First-principles data

rhombohedral YBr₃ (space group R-3); HSE; calculated bandgap energy 4.96 eV